DFT results

At the r2SCAN+rVV10 level, CaB2Se6 [Cmce] shows an energy above hull of 55 meV/atom, a cohesive energy of 4.03 eV/atom and a density of 4.22 g/cm³.
According to r2SCAN, NaCuF5 [C2/c] has an energy above hull of 30 meV/atom, a cohesive energy of 3.16 eV/atom and a density of 3.30 g/cm³.
At the r2SCAN level, TlYHgF6 [P312] shows an energy above hull of 124 meV/atom, a cohesive energy of 4.17 eV/atom, a density of 5.67 g/cm³ and a formation energy with spin-orbit coupling of -2.818 eV/atom.
At the r2SCAN level, GeRhTe [P21] shows an energy above hull of 105 meV/atom, a cohesive energy of 4.28 eV/atom, a density of 8.33 g/cm³ and a formation energy with spin-orbit coupling of -0.409 eV/atom.
According to r2SCAN+rVV10, Rb2TmYS4 [P2/m] (remark: 4f levels left out) has an energy above hull of 1 meV/atom and a density of 4.36 g/cm³.
According to r2SCAN+rVV10, C18H16N4O2S [P1] has an energy above hull of 208 meV/atom, a cohesive energy of 5.08 eV/atom and a density of 1.53 g/cm³.
According to r2SCAN+rVV10, NaPuSnCl6 (sodium plutonium tin chloride) [P-31c] has an energy above hull of 63 meV/atom, a cohesive energy of 3.74 eV/atom, a density of 3.90 g/cm³ and a formation energy with spin-orbit coupling of -1.925 eV/atom.
At the r2SCAN level, BaO17Sc4Si5 [P21/m] shows an energy above hull of 0.0 meV/atom, a cohesive energy of 6.74 eV/atom and a density of 3.72 g/cm³.